Computed values

Task: estimate the r²SCAN+rVV10 with HSE06 band edges result for Hf2TeS6 in C2/m, no. 12.
Answer: n-type pinning energy below the conduction band minimum 0.34 eV

Task: estimate the r²SCAN+rVV10 with HSE06 band edges result for BiO(NO3) in Pcca (remark: only lower bounds).
Answer: n-type pinning energy below the conduction band minimum 1.76 eV